Calculated properties

Y₂MgPd₂ in P4/mbm, No. 127 by DFT-PBE => magnetic moment 0.00 μB per formula unit
Re₄Se₅Te₃ in P3m1, No. 156 by PBE+D3(BJ) (remark: another spin order may be lower) => magnetic moment 0.85 μB per formula unit
Zn3(BO3)(PO4) in Cm by DFT-PBEsol => magnetic moment 0.00 μB per formula unit
NaAuGa₂S₄ in Cm, No. 8 by r²SCANh => magnetic moment 0.00 μB per formula unit
Sc₉Ti₃Mo₈Ge₄Si₁₂ in Pm, No. 6 by DFT-r2SCAN => magnetic moment 0.00 μB per formula unit
MnCo₂Al₃ in Cmmm, No. 65 by MS1 (remark: not the ground state) => magnetic moment 0.00 μB per formula unit
ThSiTe in Cmmm, No. 65 by r²SCAN+rVV10 => magnetic moment 0.00 μB per formula unit
HfFe₂In in P4/mmm, No. 123 by LDA (VWN) (remark: another spin order may be lower) => magnetic moment 0.91 μB per formula unit